## CuSnO(AsO4) in C2/c
r2SCAN results
field gradient Vzz (Cu): -5.32 ×10²¹ V/m²
field gradient's asymmetry (Cu): 0.68
quadrupole coupling size (Cu): 28.3 MHz
highest NQR line (Cu): 15.2 MHz
field gradient Vzz (Sn): -14.3 ×10²¹ V/m²
field gradient's asymmetry (Sn): 0.42

## lanthanum palladium arsenide LaPdAs in P63/mmc, no. 194
r2SCAN results
field gradient Vzz (La): -0.21 ×10²¹ V/m²
field gradient's asymmetry (La): 0.00
quadrupole coupling size (La): 1.04 MHz
highest NQR line (La): 0.223 MHz
field gradient Vzz (As): -8.33 ×10²¹ V/m²
field gradient's asymmetry (As): 0.00

## Ag6BrCl5 in P3m1, no. 156
r2SCAN+rVV10 results
field gradient Vzz (Br): -6.27 ×10²¹ V/m²
field gradient's asymmetry (Br): 0.00
quadrupole coupling size (Br): 46.8 MHz
highest NQR line (Br): 23.4 MHz

## Mg4Te3Se in P-4m2
r2SCAN+rVV10 results
field gradient Vzz (Se): -6.03 ×10²¹ V/m²
field gradient's asymmetry (Se): 0.00

## ScHf7Zr2 in Cmmm
r2SCAN results
field gradient Vzz (Sc): 3.53 ×10²¹ V/m²
field gradient's asymmetry (Sc): 0.62
quadrupole coupling size (Sc): 18.8 MHz
highest NQR line (Sc): 3.87 MHz
field gradient Vzz (Zr): 3.21 ×10²¹ V/m²
field gradient's asymmetry (Zr): 0.83

## SrSn5Br12 in C2/m
r2SCAN+rVV10 results
field gradient Vzz (Sr): 1.88 ×10²¹ V/m²
field gradient's asymmetry (Sr): 0.01
quadrupole coupling size (Sr): 13.8 MHz
highest NQR line (Sr): 2.31 MHz

## intermetallic BaNi3Ga2 in C2/m, no. 12
r2SCAN results
field gradient Vzz (Ba): -12.7 ×10²¹ V/m²
field gradient's asymmetry (Ba): 0.33
quadrupole coupling size (Ba): 72.4 MHz
highest NQR line (Ba): 36.8 MHz

## monoclinic LuOF
r2SCAN results
field gradient Vzz (Lu): 9.79 ×10²¹ V/m²
field gradient's asymmetry (Lu): 0.86
quadrupole coupling size (Lu): 826 MHz
highest NQR line (Lu): 163 MHz
field gradient Vzz (O): 0.78 ×10²¹ V/m²
field gradient's asymmetry (O): 0.18

## palladium copper germanide Pd4Cu3Ge2 in C2/m, no. 12
r2SCAN results
field gradient Vzz (Ge): 5.81 ×10²¹ V/m²
field gradient's asymmetry (Ge): 0.16
quadrupole coupling size (Ge): 27.6 MHz
highest NQR line (Ge): 4.58 MHz

## BaNi in P63/mmc
r2SCAN+rVV10 results
field gradient Vzz (Ba): -9.57 ×10²¹ V/m²
field gradient's asymmetry (Ba): 0.00
quadrupole coupling size (Ba): 54.6 MHz
highest NQR line (Ba): 27.3 MHz

## Ba5Bi3F in I4/mcm
r2SCAN+rVV10 results
field gradient Vzz (F): 0.082 ×10²¹ V/m²
field gradient's asymmetry (F): 0.00

## niobium zinc indium carbide Nb4ZnInC2 in P-6m2, no. 187
r2SCAN results
field gradient Vzz (Zn): -8.21 ×10²¹ V/m²
field gradient's asymmetry (Zn): 0.00
quadrupole coupling size (Zn): 24.2 MHz
highest NQR line (Zn): 7.27 MHz
field gradient Vzz (In): -21.3 ×10²¹ V/m²
field gradient's asymmetry (In): 0.00

## Hf2Pd3Cu3 in R32
r2SCAN results
field gradient Vzz (Hf): 5.47 ×10²¹ V/m²
field gradient's asymmetry (Hf): 0.00
quadrupole coupling size (Hf): 446 MHz
highest NQR line (Hf): 95.5 MHz
field gradient Vzz (Pd): 5.08 ×10²¹ V/m²
field gradient's asymmetry (Pd): 0.50

## strontium gold aluminum silicide Sr2AuAl6Si4 in R-3m, no. 166
r2SCAN results
field gradient Vzz (Sr): -0.80 ×10²¹ V/m²
field gradient's asymmetry (Sr): 0.00
quadrupole coupling size (Sr): 5.92 MHz
highest NQR line (Sr): 0.986 MHz

## cesium cobalt rhodium fluoride Cs2Co3RhF12 in C2/m, no. 12
r2SCAN+U results
field gradient Vzz (Cs): 0.77 ×10²¹ V/m²
field gradient's asymmetry (Cs): 0.05
quadrupole coupling size (Cs): 0.064 MHz
highest NQR line (Cs): 0.014 MHz
field gradient Vzz (Rh): -3.16 ×10²¹ V/m²
field gradient's asymmetry (Rh): 0.39

## niobium bromide NbBr3 in P-1, no. 2
r2SCAN+rVV10 results
field gradient Vzz (Nb): -12.5 ×10²¹ V/m²
field gradient's asymmetry (Nb): 0.44
quadrupole coupling size (Nb): 96.9 MHz
highest NQR line (Nb): 15.9 MHz

## intermetallic Ba6Sr2RhPd in Fm-3m, no. 225
r2SCAN results
field gradient Vzz (Ba): -6.45 ×10²¹ V/m²
field gradient's asymmetry (Ba): 0.00
quadrupole coupling size (Ba): 36.8 MHz
highest NQR line (Ba): 18.4 MHz
field gradient Vzz (Sr): 0.00 ×10²¹ V/m²
field gradient Vzz (Rh): 0.00 ×10²¹ V/m²

## Mn2NiGa martensite in I-4m2, no. 119
r2SCAN results
field gradient Vzz (Ni): -0.28 ×10²¹ V/m²
field gradient's asymmetry (Ni): 0.00
quadrupole coupling size (Ni): 1.09 MHz
highest NQR line (Ni): 0.544 MHz
field gradient Vzz (Ga): 0.31 ×10²¹ V/m²
field gradient's asymmetry (Ga): 0.00

## W4Cr in I4/m
r2SCAN results
field gradient Vzz (W): 4.06 ×10²¹ V/m²
field gradient's asymmetry (W): 0.72
field gradient Vzz (Cr): 0.71 ×10²¹ V/m²
field gradient's asymmetry (Cr): 0.00
quadrupole coupling size (Cr): 2.56 MHz
highest NQR line (Cr): 1.28 MHz

## zirconium manganese germanide Zr2Mn3Ge in C2/m, no. 12
r2SCAN results
field gradient Vzz (Zr): -3.78 ×10²¹ V/m²
field gradient's asymmetry (Zr): 0.08
quadrupole coupling size (Zr): 16.1 MHz
highest NQR line (Zr): 4.83 MHz
field gradient Vzz (Ge): 2.30 ×10²¹ V/m²
field gradient's asymmetry (Ge): 0.18

## intermetallic Sr2Zn3Ga in Cm, no. 8
r2SCAN results
field gradient Vzz (Ga): 2.80 ×10²¹ V/m²
field gradient's asymmetry (Ga): 0.43
quadrupole coupling size (Ga): 11.6 MHz
highest NQR line (Ga): 5.97 MHz

## strontium calcium rhodium nitride SrCaRh2N2 in P-4m2, no. 115
r2SCAN results
field gradient Vzz (Sr): -3.92 ×10²¹ V/m²
field gradient's asymmetry (Sr): 0.00
quadrupole coupling size (Sr): 28.9 MHz
highest NQR line (Sr): 4.82 MHz
field gradient Vzz (Ca): -0.30 ×10²¹ V/m²
field gradient's asymmetry (Ca): 0.00

## WOI3 in P42/mnm, no. 136
r2SCAN+U+rVV10 results
field gradient Vzz (W): -43.8 ×10²¹ V/m²
field gradient's asymmetry (W): 0.04
field gradient Vzz (O): 0.24 ×10²¹ V/m²
field gradient's asymmetry (O): 0.64
quadrupole coupling size (O): 0.149 MHz
highest NQR line (O): 0.042 MHz

## Pd2SnP in Pnma
r2SCAN results
field gradient Vzz (Sn): 15.6 ×10²¹ V/m²
field gradient's asymmetry (Sn): 0.83
field gradient Vzz (P): 1.84 ×10²¹ V/m²
field gradient's asymmetry (P): 0.97